First-principles data

According to r²SCAN, NiTi3S6 in R-3 has a single-crystal elastic constant C11 of 160 GPa, a single-crystal elastic constant C12 of 30.4 GPa, a single-crystal elastic constant C13 of 28.5 GPa, a single-crystal elastic constant C33 of 118 GPa, a single-crystal elastic constant C44 of 41.7 GPa and a single-crystal elastic constant C14 of -1.2 GPa. According to HSE06+D3, C8H8O2Te2 in P-1, no. 2 has a longest Te bond length in the first coordination shell of 2.122 Å. Experimentally, MnAu4 (Ni4Mo type, I4/m) has a saturation moment per atom of 0.83 μB (0 K, ordered state). According to r²SCAN, MnAu4 in Immm has a magnetic moment of 0.86 Bohr magnetons per atom. At the r2SCAN+rVV10 level, zinc-blende AlSb(110) on top of tetragonal BiOI(001), fit 2 shows an ideal work of separation of 0.166 J/m2, a shortest film–substrate distance of 3.76 Å and a potential step due to the interface dipole of 0.0189 eV.